DFT results

We ran r2SCAN+rVV10 on Fr2NaScAt6 [Fm-3m] and found that its field gradient Vzz (Fr) is 0.00 ×10²¹ V/m², its field gradient Vzz (Na) is 0.00 ×10²¹ V/m², its field gradient Vzz (Sc) is 0.00 ×10²¹ V/m², its field gradient Vzz (At) is 45.9 ×10²¹ V/m² and its field gradient's asymmetry (At) is 0.00. When BaAgScS3 [P21/m] (temperature: 300 K) is calculated with r²SCAN, the cubic forces at classical thermal displacements percent of harmonic is 20, the four phonon percent of heat carrying phonons scattering is 16 and the tunnelling percent of conductivity is 14. We ran r2SCAN and HSE06 on CaCu3Ti4O12 [Im-3] and found that its highest polar longitudinal frequency is 784 cm-1. When BaCa2In6O12 [P-6] is calculated with r²SCAN, the electron mass (in the ab plane) is 0.29 m_e and the electron mass (along c) is 0.26 m_e. When ScMo2N3 [P63/mcm] is calculated with r²SCAN, the density is 7.51 g/cm³, the energy above competing phases is 176 meV/atom, the cohesive energy is 5.86 eV/atom and the states at Fermi level is 0.26 per eV per atom. When CoInTiSe3 [P21/m] is calculated with HSE, the calculated band gap is 1.00 eV. When a random alloy of Ti0.25Hf0.75CuSn [P63mc] is calculated with r²SCAN, the mean nearest neighbour distances (Ti–Ti) is 3.15 Å, the mean nearest neighbour distances (Ti–Hf) is 3.17 Å, the mean nearest neighbour distances (Ti–Cu) is 3.04 Å, the mean nearest neighbour distances (Ti–Sn) is 2.98 Å, the mean nearest neighbour distances (Hf–Hf) is 3.20 Å and the mean nearest neighbour distances (Hf–Cu) is 3.03 Å. We ran r²SCAN on ZrTi4In3 [P4/mmm] and found that its electrons per atom (filled shells, In 5p) is 2.5 and its band centre from the Fermi level (filled shells, In 5p) is -2.79 eV. We ran r²SCAN on Sr2ZnRuO6 [P21/c] and found that its mean Bader basin volume (Sr) is 15.6 Å³, its mean Bader basin volume (Zn) is 8.1 Å³, its mean Bader basin volume (Ru) is 9.1 Å³ and its mean Bader basin volume (O) is 12.3 Å³. We ran r²SCAN on YIrSi [Pnma] and found that its shear modulus is 81 GPa and its Young's modulus is 205 GPa. We ran r2SCAN+U on Mg2CrWO6 [P21/c] and found that its calculated band gap is 0.97 eV. We ran r²SCAN on a (0001)-oriented film of Mg3Bi2 (roughly 14 angstroms thick) and found that its ionization potential is 5.33 eV. When Fe3OF5 [P21] is calculated with r2SCAN+U, the net moment is 0.00 μB per atom. We ran HSE06 with spin–orbit coupling on holes in Sr4PtTi3O12 [P4/m] and found that its highest power factor over relaxation time (300 K) is 7.6 ×10¹⁰ W/(m K² s), its highest power factor over relaxation time (600 K) is 12 ×10¹⁰ W/(m K² s) and its highest power factor over relaxation time (900 K) is 13 ×10¹⁰ W/(m K² s). We ran r2SCAN+rVV10 on Ag2TiNbS4 [P63/mmc] (remark: the magnetic order is undecided) and found that its net moment is 0.00 μB per atom. When Li4W2Mn3H18 [Imm2] is calculated with r²SCAN, the volume is 6.4 Å³ per atom. When InGaSe2 [P3m1] is calculated with rev-vdW-DF2, the volume is 30.6 Å³ per atom. When Ac3NpO7 [Cmcm] is calculated with r²SCAN, the effective density of valence states at 300 K is 1.3e+20 per cm³, the distance to the next valence band of its spin is 0.08 eV and the distance to the valence top of the other spin is 1.60 eV. We ran r²SCAN on Sr3Pt7Al2 [R-3m] and found that its states at the Fermi level per eV per atom of its element (Sr 4d) is 0.28, its states at the Fermi level per eV per atom of its element (Pt 5d) is 0.28 and its states at the Fermi level per eV per atom of its element (Al 3p) is 0.39. When Mg3RhCu2 [P-3m1] is calculated with r²SCAN, the unscreened plasma energy of free electrons is 6.86 eV, the least unscreened plasma energy over polarisations is 6.78 eV, the lowest plasmon is 14.17 eV, the plasmonic quality −ε1/ε2 at 633 nm is 0.44, the sunlight absorbed by an opaque piece is 26 % and the daylight through a 10 nm film is 27 %. We ran r²SCAN on Sc8NiZn2 [C2/m] (remark: metallic, and in good metals electrons carry most of the heat) and found that its bulk over shear modulus is 2.30, its longitudinal sound speed is 5.26 km/s, its transverse sound speed is 2.76 km/s, its mean sound speed is 3.09 km/s, its Debye temperature is 334 K and its minimum lattice thermal conductivity is 0.79 W/(m K). We ran r²SCAN on HfMn3B2 [P6/mmm] and found that its quadrupole coupling size (Mn) is 61.3 MHz, its highest NQR line (Mn) is 17.7 MHz, its field gradient Vzz (B) is -0.80 ×10²¹ V/m², its field gradient's asymmetry (B) is 0.00, its quadrupole coupling size (B) is 0.783 MHz and its highest NQR line (B) is 0.392 MHz. We ran r2SCAN with spin–orbit coupling on free holes in AgCuIn2Se4 [I-4] (remark: The undoped crystal's own electrons and holes change the coefficient by 10 μV/K or more up to 10¹⁸ per cm³ at 300 K, up to 10¹⁹ at 600 K and up to 10²⁰ at 900 K, and the second set's often at heavier doping and lower temperature too. Those values, of which some even have their sign reversed, hang on the gap, and on giving electrons and holes the same relaxation time. r2SCAN usually makes a gap too narrow. HSE06 gives these bands a gap of 0.77 eV) and found that its highest power factor over relaxation time (with a coefficient of at least 100 microvolt per K, 300 K) is 12 ×10¹⁰ W/(m K² s). We ran N12-SX on TaNbMoP3 [P3m1] and found that its density of states within about 0.4 eV of the Fermi level is 0.287 states/eV per atom.